Mn4(C2O4)(PO4)2·2H2O (P2_1/c); r²SCAN+U+rVV10; bulk over shear modulus 2.89; longitudinal sound speed 5.75 km/s; transverse sound speed 2.80 km/s; mean sound speed 3.14 km/s; Debye temperature 415 K; minimum lattice thermal conductivity 1.2 W/(m K)
Ba3CaO9Pu2 (P321); r²SCAN+U; energy above hull 0.0 meV/atom; density 7.31 g/cm³
As2O5 (P212121), Mn on As's site, site 4a at 0.12 0.03 0.28; HSE06; transition level above valence band (+1/0) 0.75 eV; transition level below conduction band (+1/0) 3.02 eV; transition level above valence band (0/-1) 2.40 eV; transition level below conduction band (0/-1) 1.37 eV; transition level above valence band (-1/-2) 3.31 eV; transition level below conduction band (-1/-2) 0.46 eV
AgGa6Al2 (P-6m2); r2SCAN; absorption of a small sphere in water (400 to 700 nm) 1.9 μm²/μm³; absorption of a small sphere in water (700 to 1350 nm) 0.59 μm²/μm³
Bi5Fe2O12 (C2/m); r²SCAN+U; energy above competing phases 55 meV/atom
Al2CoRh (P4/mmm); r2SCAN; Neel temperature 356 K; mean field temperature 445 K; magnon bandwidth 595 meV
cubic Pd16S7(110)/tetragonal Nb5Ge3(110); r²SCAN+rVV10; work of separation 3.97 J/m²; shortest distance across 2.40 Å; contact potential 1.33 eV
SmFe4Al8 (I4/mmm); r2SCAN; site moments without 4f moments (Sm) -0.09 μB; site moments without 4f moments (Fe) 2.05 μB
GaPPt5 (P4/mmm); PBEsol; lowest optical phonon at the zone centre (negative if imaginary) 61.43 cm⁻¹
silicon, C(i)–S(Si); HSE06 (remark: S_Si–C_i can rearrange into a lower defect); net spin moment (charge +1) 1 μB
Ba3KO12Ta4 (Im-3m), (210) surface plane; r2SCAN; surface energy 1.49 J/m2
orthorhombic Mg2SiO4(100) on a chalcopyrite CuBS2(103) substrate; r²SCAN+rVV10 with HSE06 band edges; valence offset (film less substrate) -2.24 eV; conduction offset (film less substrate) 1.80 eV
AlIn5P4Sb2 (Pmm2), neutral P(In) defect (next to 2 P and 2 Sb), 24-atom supercell; DD-r²SCANH; calculated widest gap near the Fermi level 0.581 eV; calculated gap between filled and empty levels 0.581 eV; net spin moment of the cell 0.000 μB; largest spin moment on one atom 0.000 μB
MgGe4Te5 (R-3m), (10-14) surface; r²SCAN+rVV10; surface energy 0.42 J/m2
Fe2Si (P-3m1); r2SCAN; states at the Fermi level per eV per atom of its element (Fe 3d) 0.35; states at the Fermi level per eV per atom of its element (Si 3p) 0.053
CrFe4Ta5 (P4/mmm); r2SCAN; unscreened plasma energy of free electrons 4.07 eV; least unscreened plasma energy over polarisations 3.16 eV; lowest plasmon 21.60 eV; sunlight absorbed by an opaque piece 42 %; daylight through a 10 nm film 16 %; width of hyperbolic range 0.00 eV